DFT results

Ni₂SnSb (#187) was studied in r²SCAN, where its D(E_F) equals 0.49 per eV per atom.

Within r²SCAN, Pb₃P₆O₆N₈ (#147) is found to have an energy above the convex hull of 0.0 meV per atom, a cohesion energy of 4.82 eV/atom, a density ρ of 5.92 g/cm3 and a formation energy E_f calculated with spin–orbit coupling (SOC) of -1.117 eV/atom.

SrCaRhSi (R3m) was studied in r2SCAN+rVV10, where its unscreened free-carrier plasma energy ħω_p equals 4.33 eV, its smallest principal value of unscreened ħω_p equals 2.20 eV, its energy of the lowest plasmon mode equals 11.33 eV, its localized surface plasmon resonance quality factor −ε_1/ε_2 at 633 nm equals 0.99, its opaque-surface solar absorptance α_sol equals 40 % and its visible light transmittance of a 10 nm film equals 55 %.

Within r2SCAN+rVV10, BaLaCuTe₃ (#62) is found to have a c_V(298 K) of 0.203 J g⁻¹ K⁻¹.

Pd₂Te₂Se (#11) was studied in r²SCAN, where its atomic volume equals 22.9 Å3/atom.

Within r²SCAN, Nb₄Cr₃Ru (#47) is found to have a magnetic moment per atom of 0.19 Bohr magnetons per atom.

Within r2SCAN+rVV10, ScNiBi(100) (F4̄3m) on Ba₄Ta₂O₉(101̄2) (P6₃/m) is found to have a W_sep of 1.03 J/m^2, a shortest interatomic distance across the interface of 1.86 Å and a dipole-induced potential shift at the interface of 1.67 eV.

Within r2SCAN+rVV10 with HSE06 band edges, Sb₂Te₃(0001) (R3̄m)/Sr₃V₂O₈(0001) (R3̄m) is found to have a valence band offset of Sb₂Te₃ with respect to Sr₃V₂O₈ of 1.17 eV and a conduction band offset of Sb₂Te₃ with respect to Sr₃V₂O₈ of -3.85 eV.

Within r²SCAN, LiCuMn₃Te₄ (#33) is found to have a max. atomic moment of 4.46 μ_B, a net magnetization of 0.00 T and an energy of the lowest non-ferromagnetic order relative to the ferromagnetic state of -93 meV per magnetic atom.

AgGaSiSe₄ (#82) was studied in r2SCAN and r2SCAN+rVV10 (remark: signs depend on the cell's orientation), where its electronic term of the EO tensor element r41 equals -2.74 pm/V, its electronic term of the EO tensor element r63 equals -2.73 pm/V, its electronic term of the EO tensor element r13 equals 0.95 pm/V and its electronic term of the EO tensor element r51 equals 0.96 pm/V.

ScAlGe (#63) was studied in Meep, on r2SCAN, where its extinction ratio of the wire grid at 365 nm equals 34.6 dB and its transmission of the wire grid at 365 nm equals 65 %.

Within PBEsol+D3(BJ), Ca₂H₂BrI (#99) (remark: doubtful: it relaxed to a cell whose proportions differ from the given one's by over 8%) is found to have a lowest ω_opt(Γ) (< 0 if imaginary) of 90.84 1/cm.